Computed values

Compound & Symmetry & Functional & Magnetic moment per formula unit [μB] \\
\hline
cubic BaZrO3 & Pm-3m & r2SCAN & 0.00 \\